Crystal, Symmetry, Theory, Longest distance from P to its first shell of neighbours [Å]
MoP2, Cmc21, r²SCAN, 2.160